{"formula": "orthorhombic Pt5NiCu6(001) surface", "sg": "Immm, orthorhombic", "case": "11.4-Å-thick slab", "xc": "PBEsol+DMFT", "largest lasting moment of a d shell in the paramagnet [μB]": 0.651, "largest instantaneous moment of a d shell [μB]": 1.031}
{"formula": "rhombohedral NaSmS2", "sg": "R-3m, rhombohedral", "case": "temperature: 600 K", "xc": "r²SCAN", "cubic forces at classical thermal displacements percent of harmonic": 29, "four phonon percent of heat carrying phonons scattering": 17, "tunnelling percent of conductivity": 8}